Simulation summary

Compound, Space group, Functional, Remark, Total magnetic moment per formula unit [μB]
Mn₄CsAsS₃, "I4mm, no. 107", DFT (r2SCAN), -, 0.00
Ca5Si2N6, C2/m, DFT (r2SCAN), -, 0.00
Zr₂CoNaF₁₁, "C2/m, no. 12", DFT-PBEsol, other calculations of this phase find no net moment, 3.0
tetragonal tungsten bronze Ta₅Ba₃O₁₅, -, DFT (r2SCAN), -, 0.00
KCa₆O₈, "P2₁/c, no. 14", r2SCAN+U, the magnetic order is undecided, 0.99
BaCu4O5, C2/m, DFT (r2SCAN), -, 0.25
MnSrCs₂Br₆, "P3̄m1, no. 164", r2SCAN+rVV10, other calculations of this phase find no net moment, 5.0
HfCoNiIn, F-43m, BEEF-vdW, -, 0.83
Al₄NiYGe₂, "R3̄m, no. 166", DFT (r2SCAN), -, 0.00
Mo₂SrO₇, "P1̄, no. 2", DFT (r2SCAN), -, 0.00
HgMnSSe, "P3m1, no. 156", HSEsol, not the ground state, 5.00
AgGeSb₂, "I4̄2d, no. 122", DFT (r2SCAN), -, 0.00
Al₂Ga₂Au₃CuTe₈, "P2, no. 3", hybrid DFT (HSE06), -, 0.00
ScKCs₂Br₆, "I4/m, no. 87", r2SCAN+rVV10, -, 0.00
VIn₂CoO₆, "Pc, no. 7", r2SCAN+U, -, 4.0
Ni₃LaB₄O₁₂, "R32, no. 155", DFT (LDA), another spin order may be lower, 3.0
HgCu₂GeTe₂S₂, "C2, no. 5", r2SCAN+rVV10, -, 0.00
VRbO₂, "R3̄m, no. 166", DFT (r2SCAN), -, 0.00
TaBiCl₈, "Pnma, no. 62", rev-vdW-DF2, -, 0.00
Ti₃N₂, "C2/m, no. 12", DFT (r2SCAN), -, 0.00
D022-Al₃Mg, -, DFT-PBEsol, -, 0.00
Fe₂KF₆, "C2/c, no. 15", PBE+U, -, 0.00
Na3PtO4, P2/c, DFT (r2SCAN), -, 0.00
Na2MgGeTe4, I-42m, r2SCAN+rVV10, -, 0.00
TcNaO₃, "P2₁/m, no. 11", DFT (r2SCAN), -, 0.00
NbWVTiO₈, "Pmmm, no. 47", rSCAN, another spin order may be lower, 3.04
LuPd3, Pm-3m, r2SCAN+rVV10, -, 0.00
NpOAt, "P4/nmm, no. 129", r2SCAN+rVV10, -, 0.00
paramontroseite vanadium dioxide, "Pnma, no. 62", DFT (r2SCAN), -, 1.00
Cu₄NiRh₂, "I4/mmm, no. 139", r2SCAN+rVV10, another spin order may be lower, 1.50
Mn₂CrB₆, "Immm, no. 71", DFT (r2SCAN), -, 0.00
InSbTe₃, "P2₁/m, no. 11", r2SCAN+rVV10, -, 0.00